DFT results

ZrAu₆Al [P4/mmm] by rMS-RPBEl → volume of the conventional unit cell (8 atoms) 139.9 Å³